We ran DFT-r2SCAN on Zr₂Pd₂AgAuIn₂ in P4̄m2, no. 115 and found that its 4d orbital population per Zr atom (occupied states) is 3.0, its centre of gravity of the occupied Zr 4d states with respect to the Fermi energy is -2.47 eV, its 4d orbital population per Pd atom (occupied states) is 9.3, its centre of gravity of the occupied Pd 4d states with respect to the Fermi energy is -3.27 eV, its 4d orbital population per Ag atom (occupied states) is 9.7 and its centre of gravity of the occupied Ag 4d states with respect to the Fermi energy is -5.57 eV.

We ran DFT-r2SCAN on ZnInF₄ in P1, no. 1 and found that its 2p orbital population per F atom (occupied states) is 5.7 and its occupied F 2p band center relative to the valence band maximum is -4.14 eV.